DFT results

orthorhombic Ca1 Mg2 Ni1 (space group Cmcm)
functional: DFT-r2SCAN
average Ca Bader charge: 1.28 e
average Mg Bader charge: 0.94 e
average Ni Bader charge: -3.16 e

Ca3Pu2TaN6 (space group C2/m)
functional: DFT-r2SCAN
Drude plasma frequency: 1.31 eV
r.m.s. Fermi speed: 1.55 ×10⁵ m/s
electrical resistivity times electron MFP: 56.8 ×10⁻¹⁶ Ω m²
min. plasma freq.: 0.89 eV
ω_p,max: 1.88 eV
ρλ along the most favorable axis: 29.6 ×10⁻¹⁶ Ω m²